Crystal  Space group  Method  Ratio of the DOS at E_F to the average DOS on the fuller side  Mean DOS on the fuller side of the Fermi level [per eV per atom]
NbZrC2  #166  DFT (r2SCAN)  0.93  0.33